First-principles data

Within HSE06, MgCd3SeTe3 in P3m1, No. 156 (biaxially strained by -3.6% in the (0001) plane) is found to have an average volume per atom of 32 A^3/atom.